LaRuCuGa3 in P-6m2 | DFT-r2SCAN | conventional cell volume (Z = 1) 105.8 Å³
C₂₀H₈N₂S₄ in No. 4 | r2SCAN+D3(BJ) (remark: doubtful: it relaxed to a cell whose proportions differ from the given one's by over 8%) | conventional cell volume 806.1 Å³ | number of formula units Z 2
TaNbP₂ (tantalum niobium phosphide) in No. 25 | DFT-r2SCAN | conventional cell volume 127.2 Å³ | number of formula units Z 2 | volume per atom 15.89 Å³
HfSTe in No. 156 | PBE+D3(BJ) | conventional cell volume 226.5 Å³ | number of atoms in the cell 9 | volume per atom 25.17 Å³
Cs₆As₂Se₇ in No. 11 | HSE06+D3 | conventional cell volume (30 atoms) 1136 Å³
Mg8Mo16O55Te in P1 | DFT-HSE06 | conventional cell volume 1309 Å³ | number of formula units Z 1
BaPtInGe₂ (barium platinum indium germanide) in No. 107 | DFT-r2SCAN | conventional cell volume (10 atoms) 234.9 Å³ | volume per atom 23.49 Å³
Sc₂O₃ (scandium oxide) in No. 12 | DFT-PBEsol | conventional cell volume 237.1 Å³ | number of formula units Z 4
Ca-Sn compound CaSn₂ in No. 166 | DFT-r2SCAN | conventional cell volume (hexagonal axes, Z = 3) 284.1 Å³ | volume per atom 31.56 Å³
SiC in No. 115 | DFT (LDA) | conventional cell volume (Z = 4) 83.22 Å³
CsIr₂O₆ (cesium iridium oxide) in No. 227 | DFT-PBE | conventional cell volume (72 atoms) 1068 Å³ | volume per atom 14.83 Å³
ZnMoO₄ (zinc molybdenum oxide) in No. 14 | PET-OMat-S (machine-learned potential) | conventional cell volume (Z = 4) 644.6 Å³ | volume per atom 26.86 Å³
ScV₄Cu₃O₁₂ (scandium vanadium copper oxide) in No. 12 | PBE+U | conventional cell volume 402.8 Å³ | number of atoms in the cell 40
InAl₂P₂As in No. 44 | MACE-MPA-0+D3(BJ) (machine-learned potential) | conventional cell volume 271.9 Å³ | number of formula units Z 2
Au-Ag compound Au₅Ag in No. 189 | PET-OMAD-S (machine-learned potential) | conventional cell volume (Z = 1) 101.5 Å³ | volume per atom 16.91 Å³
PuIr₄B₄ (plutonium iridium boride) in No. 86 | DFT-r2SCAN | conventional cell volume 231.3 Å³ | number of formula units Z 2
Sc₂GeTe in No. 166 | r2SCAN+rVV10 | conventional cell volume (hexagonal axes, 12 atoms) 277.4 Å³ | volume per atom 23.12 Å³
Mn-Co-Zn compound MnCo₅Zn₆ in No. 71 | DFT-r2SCAN | conventional cell volume (24 atoms) 297.4 Å³ | volume per atom 12.39 Å³
CaMg₂Sb₂O₈ in No. 147 | optPBE-vdW | conventional cell volume (Z = 1) 216.9 Å³
CuPd in R-3m | PET-MAD-S 1.6 (machine-learned potential) | conventional cell volume (hexagonal axes) 79.46 Å³ | number of atoms in the cell 6
BaSrZrTiO6 in P4/nmm | DFT-r2SCAN | conventional cell volume 267.6 Å³ | number of formula units Z 2
Ni-Ag-Cu-In compound Ni₅AgCu₄In₂ in No. 8 | DFT-PBEsol | conventional cell volume 304.9 Å³ | number of atoms in the cell 24
ScGe₂SbS₅ in No. 8 | optB88-vdW | conventional cell volume (Z = 2) 422.5 Å³
Ru-Pt-Ni-Al compound Ru₂PtNiAl₄ in No. 166 | PET-OMat-S (machine-learned potential) | conventional cell volume (hexagonal axes) 320.2 Å³ | number of atoms in the cell 24
La2TiN2TeS in I4mm | DFT-r2SCAN | conventional cell volume 282.4 Å³ | number of formula units Z 2 | volume per atom 20.17 Å³
RbSnSb (rubidium tin antimonide) in No. 160 | DFT-HSE06 | conventional cell volume (hexagonal axes, 9 atoms) 353.1 Å³
BaSnF6 in Fm-3m | DFT (LDA) | conventional cell volume 715.1 Å³ | number of formula units Z 4 | volume per atom 22.35 Å³
Ba₂Y₃Si₂O₈F₅ in No. 32 | DFT-r2SCAN | conventional cell volume (Z = 2) 572.0 Å³ | volume per atom 14.30 Å³
Ti₃ZnN (titanium zinc nitride) in No. 221 | DFT-r2SCAN | conventional cell volume 68.22 Å³ | number of formula units Z 1 | volume per atom 13.64 Å³
HfTi2NbN4 in P-6m2 | DFT-PBEsol | conventional cell volume (Z = 1) 81.13 Å³ | volume per atom 10.14 Å³
LiLaScCd in F-43m | HSE03 | conventional cell volume (Z = 4) 418.7 Å³
ordered GaP₀.₂₅As₀.₇₅ in No. 115 | PBE+D3(BJ) | conventional cell volume 179.1 Å³ | number of atoms in the cell 8